DFT results

1. tetragonal In2PBi (space group I-42d): HSE06 hybrid DFT cell volume (Z = 4) 500.6 Å³, volume per atom 31.29 Å³
2. TiNbMoCu (space group F-43m): PET-MAD-S 1.6 (machine-learned potential) unit cell volume 245.7 Å³, number of atoms in the cell 16